Computed values

Task: estimate the DFT-r2SCAN result for Ti2TaRe [Fm-3m].
Answer: volume of the unit cell 257.6 Å³ and number of atoms in the cell 16

Q: What does DFT-PBEsol give for rhombohedral Si₃Ge₃N₈ [R3̄m]?
A: The volume of the unit cell (hexagonal axes) is 381.3 Å³, the number of atoms in the cell is 42 and the volume per atom is 9.078 Å³.